Simulation summary

At the hybrid DFT (HSE06) level, S on O's site next to interstitial F in monoclinic HfO2 (P21/c) (remark: S_O–F_i can rearrange into a lower defect; F_i can rearrange into a lower defect) shows a pair binding energy (S_O^•• + F_i′ ⇌ (S_O–F_i)^•, > 0 is attractive) of 1.97 eV and a pair binding energy (S_O^× + F_i′ ⇌ (S_O–F_i)′, > 0 is attractive) of 0.54 eV.

According to DFT (r2SCAN), the magnesium-carbon pair (MgSi–CSi) in quartz (SiO2) (P3_221) (remark: C_Si–Mg_Si can rearrange into a lower defect) has a pair binding energy (C_Si^× + Mg_Si′ ⇌ (C_Si–Mg_Si)′, > 0 is attractive) of 0.94 eV and a pair binding energy (C_Si^× + Mg_Si′′ ⇌ (C_Si–Mg_Si)′′, > 0 is attractive) of 0.90 eV.

According to hybrid DFT (HSE06), Cl on C's site next to P on Si's site in 4H-SiC (P63mc) (remark: Cl_C–P_Si(+4) may not be converged) has a pair binding energy (p-type limit, EF = Ev, > 0 is attractive) of -2.02 eV.

According to hybrid DFT (HSE06), the oxygen-tin pair (O_i–Sn_Si) in Si-I has a pair binding energy (p-type limit, EF = Ev, > 0 is attractive) of -0.13 eV, a pair binding energy (EF = Ev + Eg/2, > 0 is attractive) of -0.13 eV, a pair binding energy (n-type limit, EF = Ec, > 0 is attractive) of -0.13 eV and a pair binding energy (neutral defects, > 0 is attractive) of -0.13 eV.